rhombohedral Sc4Rh2PdCu in R-3m by r²SCAN -> (ρλ)_max (worst transport axis) 11.6 ×10⁻¹⁶ Ω m²
orthorhombic Mg5PdAu2 in Pbam by r²SCAN -> (ρλ)_max (worst transport axis) 12.2 ×10⁻¹⁶ Ω m²
tetragonal Sc2GaGe2 in P4/mbm by r²SCAN -> (ρλ)_max (worst transport axis) 18.3 ×10⁻¹⁶ Ω m²
monoclinic Sm4Fe3B6 in C2/m by r²SCAN -> (ρλ)_max (worst transport axis) 77.4 ×10⁻¹⁶ Ω m²
tetragonal Y2Co4InGe3 in P-4m2 by r²SCAN -> (ρλ)_max (worst transport axis) 47.4 ×10⁻¹⁶ Ω m²
BaLaAg3 in Cmcm by r²SCAN -> (ρλ)_max (worst transport axis) 48.4 ×10⁻¹⁶ Ω m², spin polarization P of the electric current -1 %
Fe2Rh6Pd in C2/m by r²SCAN -> (ρλ)_max (worst transport axis) 17.6 ×10⁻¹⁶ Ω m²
orthorhombic LaScNi2 in Amm2 by r²SCAN -> (ρλ)_max (worst transport axis) 25.2 ×10⁻¹⁶ Ω m²